Computed values

RPA, on RPBE's structures run on Li3Ir2Al3 (R3m), (0001) surface, sites: 1 finished: sulfur adsorption energy in the random phase approximation = -1.99 eV